DFT results

AM05 gives Cs3RbAuI2Cl (Pm) (remark: doubtful: it includes the strain energy of another functional's geometry) an energy of mixing from Rb4AuI2Cl and Cs4AuI2Cl in the P2/m structure of 3.014 meV/atom.